DFT results

monoclinic Ga3Si5Zr4 (space group Cm, no. 8) | PET-OMat-S (machine-learned potential) | unit cell volume (Z = 2): 419.6 Å³
monoclinic AuCaLi (space group Cm, no. 8) | r2SCAN | unit cell volume (12 atoms): 262.9 Å³
rhombohedral CoMg3O6 (space group R-3, no. 148) | r2SCAN | unit cell volume (hexagonal axes): 601.7 Å³ | number of atoms in the cell: 60 | volume per atom: 10.03 Å³
tetragonal BiMgO6Sb (space group P42nm, no. 102) | r2SCAN | unit cell volume (Z = 2): 215.5 Å³
PbGeBr4 (space group C2/m) | rVV10 | unit cell volume: 392.4 Å³ | number of atoms in the cell: 12 | volume per atom: 32.70 Å³
monoclinic AgF7Ir (space group C2, no. 5) | r2SCAN | unit cell volume (Z = 4): 595.1 Å³
orthorhombic GeO6Ti2 (space group Pnnm, no. 58) | r2SCAN | unit cell volume: 181.4 Å³ | number of formula units Z: 2
orthorhombic As2S3 (arsenious sulfide) (space group Pnma, no. 62) | HSE06+D3 | unit cell volume: 406.8 Å³ | number of formula units Z: 4
cubic AlSnV6 (space group Pm-3, no. 200) | PBEsol | unit cell volume (8 atoms): 112.5 Å³
NdScSi (space group I4/mmm) | r2SCAN+rVV10 | unit cell volume: 291.0 Å³ | number of atoms in the cell: 12
orthorhombic InSbSe3 (space group Cmc21, no. 36) | r2SCAN+rVV10 | unit cell volume: 536.2 Å³ | number of formula units Z: 4
tetragonal OsSiTh (space group P4/nmm, no. 129) | PBE | unit cell volume (6 atoms): 124.7 Å³
D03 Fe3Ga (space group Fm-3m) | rVV10 | unit cell volume (Z = 4): 192.6 Å³ | volume per atom: 12.04 Å³
Ca2NiN2 (space group I4/mmm) | r2SCAN+rVV10 | unit cell volume: 151.4 Å³ | number of atoms in the cell: 10
Fe8Zn (space group I4/mmm) | r2SCAN | unit cell volume (18 atoms): 214.5 Å³
TlTaS2 (space group P63/mmc) | r2SCAN+rVV10 | unit cell volume: 163.4 Å³ | number of atoms in the cell: 8
orthorhombic NbOSe (space group Cmmm, no. 65) | AM05 | unit cell volume: 197.0 Å³ | number of atoms in the cell: 12
CdIn2TiO6 (space group R3) | r2SCAN | unit cell volume (hexagonal axes): 364.5 Å³ | number of formula units Z: 3 | volume per atom: 12.15 Å³
monoclinic ClNbO4 (space group P21, no. 4) | r2SCAN+rVV10 | unit cell volume: 173.0 Å³ | number of atoms in the cell: 12 | volume per atom: 14.42 Å³
tetragonal Co2Fe2Ga2NbTa (space group P-4m2, no. 115) | PBEsol | unit cell volume: 100.6 Å³ | number of atoms in the cell: 8
PtZnIn (space group F-43m) | HSE06 | unit cell volume (Z = 4): 239.0 Å³ | volume per atom: 19.91 Å³
rock-salt ThC (space group Fm-3m) | rVV10 | unit cell volume (Z = 4): 156.8 Å³
Rb2NaAmBr6 (space group Fm-3m) | r2SCAN+rVV10 | unit cell volume: 1427 Å³ | number of formula units Z: 4
monoclinic BiSbSe3 (space group Cm, no. 8) | HSE06+D3 | unit cell volume (Z = 6): 865.1 Å³
tetragonal CrS4Sc2 (space group I41/amd, no. 141) | r2SCAN | unit cell volume (Z = 4): 576.8 Å³ | volume per atom: 20.60 Å³
trigonal Al4AsGa2P5 (space group P3m1, no. 156) | LDA | unit cell volume: 246.5 Å³ | number of formula units Z: 1
tetragonal AuHf2 (space group I4/mmm, no. 139) | PBEsol (remark: doubtful) | unit cell volume: 118.4 Å³ | number of atoms in the cell: 6 | volume per atom: 19.73 Å³
TaVAl (space group Imma) | r2SCAN | unit cell volume: 184.5 Å³ | number of atoms in the cell: 12 | volume per atom: 15.38 Å³
trirutile cobalt(II) antimonate | BEEF-vdW | unit cell volume: 213.7 Å³ | number of atoms in the cell: 18 | volume per atom: 11.87 Å³
Ba2NpRuO6 (space group Fm-3m) | r2SCAN+U | unit cell volume (40 atoms): 592.4 Å³
orthorhombic CdMgSe3Zn (space group Imm2, no. 44) | r2SCAN | unit cell volume (Z = 2): 309.5 Å³
monoclinic Ag3Se2Te4Tl3 (space group C2/m, no. 12) | HSE06 | unit cell volume: 637.2 Å³ | number of formula units Z: 2 | volume per atom: 26.55 Å³